We ran r²SCAN on IrPd$_{2}$Al$_{2}$ (No. 65) and found that its conventional cell volume is 144.5 Å³ and its number of atoms in the cell is 10.

We ran HSE on K$_{2}$CuN (No. 62) and found that its conventional cell volume is 332.0 Å³ and its number of formula units Z is 4.

When gray selenium is calculated with GGA-PBE (remark: doubtful), the conventional cell volume (3 atoms) is 86.81 Å³.

We ran r²SCAN on luzonite-type InGa$_{3}$N$_{4}$ and found that its conventional cell volume is 98.80 Å³ and its number of atoms in the cell is 8.

We ran HSE on Sn$_{2}$O$_{3}$ (tin sesquioxide) (No. 14) and found that its conventional cell volume (20 atoms) is 307.0 Å³.

We ran GGA-PBE on cubic palladium diselenide and found that its conventional cell volume (12 atoms) is 246.5 Å³.

When CsYIn$_{2}$I$_{2}$Br$_{4}$ (No. 1) is calculated with LDA, the conventional cell volume (Z = 1) is 355.5 Å³.

When Ca$_{8}$Co (No. 225) is calculated with PET-OMat-S (machine-learned potential), the conventional cell volume (Z = 4) is 1364 Å³.